Simulation summary

Crystal & Space group & System & lab value & Functional & Remark & Result \\
\hline
GeSiS4 & I-4 & conduction electrons & - & r²SCAN with spin–orbit coupling & - & S (900 K, doping 1e+18 cm⁻³) -661 uV/K; S (900 K, doping 1e+19 cm⁻³) -463 uV/K; S (900 K, doping 1e+20 cm⁻³) -271 uV/K; S (900 K, doping 1e+21 cm⁻³) -118 uV/K \\
YMg4Ga2 & P4_2/mnm & - & - & DFT-r2SCAN & - & electric field gradient Vzz at Ga 3.89 ×10²¹ V/m²; Ga quadrupolar asymmetry parameter ηQ 0.67; size of the Ga NMR quadrupolar coupling CQ 16.1 MHz; highest NQR transition frequency for Ga 8.62 MHz \\
Sr5Ca5Mg2 & C2/m & - & - & DFT-r2SCAN & - & average Bader volume of Sr 34.4 Å3; average Bader volume of Ca 44.6 Å3; average Bader volume of Mg 68.4 Å3 \\
C22H27Cl2NSn & C2 & - & - & r²SCAN+rVV10 & - & electron density-of-states effective mass 8.8 m0; electron effective density of states (Nc) at 300 K 6.6e+20 cm^-3; E_CB2 − E_CB1 0.06 eV; hole effective mass 8.8 m0; hole DOS effective mass 12 m0; effective density of states at the valence band edge at 300 K 1e+21 cm^-3 \\
SrB2Se4 & R-3 & - & - & r²SCAN+rVV10 & - & mn* parallel to the (001) plane 1.5 m0; effective electron mass in the c direction 1.3 m0 \\
Tl3TaSe4 & I-43m & - & - & r²SCAN+rVV10 and r²SCAN & - & dimensionless Fröhlich coupling strength for electrons 2.12; electron polaron binding energy Ep 28 meV; conduction-band polaron mass 0.91 m0; Fröhlich coupling constant α for holes 2.53; polaronic binding energy of a hole 34 meV; polaronic hole mass 1.4 m0 \\
RbLiCl2 & P4/nmm & - & - & DFT-HSE06 & - & E_f -2.0 eV per atom \\
Na3Ca2WO6 & C2/m & - & - & r²SCAN+U & - & vib. free energy (50 K) 58 meV/atom; vib. free energy (100 K) 56 meV/atom; vib. free energy (200 K) 47 meV/atom; vib. free energy (298 K) 30 meV/atom; vib. free energy (600 K) -61 meV/atom; vib. free energy (1000 K) -238 meV/atom \\
Sr4PdAg3 & R-3m & - & - & r²SCAN+rVV10 & - & E_f -0.3 eV per atom \\
MgCuAgZn6 & Cm & +1.5% (010) biaxial strain, out-of-plane dimension fixed & - & DFT-r2SCAN & - & DOS within ~0.2 eV of EF 0.259 states/eV per atom; energy relative to the unstrained structure 3.993 meV/atom; ⟨σ∥⟩ (tension positive) 2.779 GPa \\
film of orthorhombic TlF (100) on rhombohedral Al2O3 (11-23) & - & - & - & r²SCAN+rVV10 with HSE06 band edges & - & valence band lineup (TlF measured from Al2O3) 0.582 eV; conduction band lineup (TlF measured from Al2O3) -4.12 eV \\
Ni8Ru & I4/mmm & - & - & DFT-r2SCAN & - & atomic volume 11 Å3/atom \\
RbAgH2Br4 & I222 & - & - & r²SCAN+rVV10 & - & mh* along a 2.5 m0; mh* along b 3.9 m0; c-axis hole mass mh,c 4.7 m0 \\
BaZnZr2N4 & Cmcm & - & - & DFT-r2SCAN & has imaginary modes & ε∞ 8.56; index of refraction 2.93; birefringence magnitude 0.205; below-gap reflectance 0.241; electronic polarizability 19.0 Å³ per formula unit; highest LO frequency of the IR-active modes 752 1/cm \\
Cu7Ag3 & P4/mmm & - & - & DFT-r2SCAN & - & average Cu Bader charge 0.01 e; average Ag Bader charge -0.03 e \\
Na2PdPtP2S8 & Fmmm & - & - & r²SCAN+D3(BJ)-ATM & - & mean electronic dielectric constant ε∞ 5.308; direction-averaged n(0) 2.304 \\
Ni2PtCu5 & I4/mmm & - & - & DFT-r2SCAN & metallic, and in good metals electrons carry most of the heat & K/G 2.92; longitudinal speed of sound 4.99 km s⁻¹; transverse acoustic velocity 2.42 km s⁻¹; average speed of sound 2.72 km s⁻¹; θ_Debye 356 K; κph,min 1.1 W/mK \\
NaAsF4 & P2_1/c & - & - & r²SCAN+rVV10 & - & calculated energy gap 5.6 eV \\
Al2SiTe & I-42d & - & - & DFT-HSE06 & - & E_f -0.2 eV per atom \\
K2BaMnV2O8 & P-3m1 & neutral vacancy on the vanadium sublattice, periodic cell with 28 atoms & - & DFT-r2SCAN & doubtful: the result may have an error that comes from the set-up or the analysis & largest local magnetic moment (spin contribution) 2.889 μ_B \\
La3Sc2Ga3O12 & Ia-3d & - & - & DFT-r2SCAN & - & convex hull distance ΔE_hull 0.0 meV/atom; cohesion energy 6.35 eV per atom; D_calc 5.67 g cm⁻³ \\
Ru3GaGe2 & P6/mmm & P6/mmm ordered phase, 60% dissimilar pairs & - & HSEsol & - & DOS within ~0.4 eV of EF 0.585 states/eV per atom \\
ZrRuAl & Pnma & - & - & DFT-r2SCAN & - & electronic density of states at the Fermi level N(EF) 0.56 per eV per atom \\
LiAg4F5 & I4/m & - & - & DFT-PBEsol & - & lowest ω_opt(Γ) (< 0 if imaginary) -98.35 1/cm \\
NaMgSnCl6 & P-31c & - & - & r²SCAN+rVV10 & - & mn* parallel to the (001) plane 1.3 m0; effective electron mass in the c direction 2.7 m0 \\
Zr2InN & R3m & - & - & DFT-r2SCAN & - & atomic volume 17 Å3/atom \\
AlN (aluminum nitride) & Fm-3m & ε_biax = +2.4% in the (001) plane & unstrained AlN (P63mc): thermal conductivity 170 W/(m K) (packaging ceramic); unstrained AlN (wurtzite, P63mc): thermal conductivity 260 W/(m K), thermal conductivity 2.85 W/(cm K) (300 K, highest measured value) & DFT-r2SCAN & - & lowest ω_opt(Γ) (< 0 if imaginary) 369.4 1/cm; lattice thermal conductivity (κxx + κyy + κzz)/3 at 300 K 56.91 W/mK; κph(300 K) perpendicular to the c axis 52.12 W/mK; c-axis phonon thermal conductivity κph at T = 300 K 66.48 W/mK; mean phonon thermal conductivity κph at 300 K, excluding phonon-isotope scattering 56.94 W/mK \\
Zr2VAlN & P4/mmm & - & - & DFT-r2SCAN & - & atomic volume 16 Å3/atom \\
CdC7H2O6·3H2O & P1 & - & - & DFT-r2SCAN & - & hole effective mass at 18° from the c* axis 2.2 m0; m*h (16° off [1−10]) 4.2 m0; m*h (12° off [110]) 22 m0 \\
CaSc2Te4 & Imma & - & - & r²SCAN shifted to the HSE06 gap with spin–orbit coupling & - & refractive index extrapolated to infinite wavelength 3.00; ε∞ 8.99; optical constant n at 589 nm 3.75; birefringence Δn at long wavelengths 0.059; birefringence at 589 nm 0.331; direct optical absorption onset E_onset at 1 μm⁻¹ 1.49 eV \\
Mn2HfF8 & C2/m & - & - & r²SCAN+U shifted to the HSE06 gap & - & refractive index at 589 nm at 27° to the c axis 1.53; refractive index nb at 589 nm 1.54; refractive index n at 15° from [100] (λ = 589 nm) 1.55 \\
CuMn3O8 & R-3m & - & - & r²SCAN+U & - & d ln μ/d ln V of the magnetic moment μ 0.54; bulk modulus B 102 GPa \\